| formula | symmetry | theory | result |
|---|---|---|---|
| ordered MgTe0.5Se0.5 | R3m, rhombohedral | DFT (r2SCAN) | unit cell volume (hexagonal axes, 12 atoms) 358.8 Å³ |
| Ga3AlSe3S2 | Cm, monoclinic | DFT (r2SCAN) | unit cell volume (18 atoms) 371.0 Å³ |